[DFT (r2SCAN)] AuPt2Rh [R-3m]: mean interband ε″ (800–2500 nm) = 57
[DFT (r2SCAN)] Ge4Rh6Zr [P-6m2]: mean interband ε″ (800–2500 nm) = 36
[DFT (r2SCAN)] IrRu2 [Pnma]: mean interband ε″ (800–2500 nm) = 43
[DFT (r2SCAN)] cubic perovskite NbO3Sr: mean interband ε″ (800–2500 nm) = 0.22